Simulation summary

DFT-r2SCAN gives CuGa5S8 (P-42m) (at 300 K) a wavenumber below which vibrational modes carry 50% of the heat current of 42 cm^-1 and a wavenumber below which vibrational modes carry 90% of the heat current of 101 cm^-1.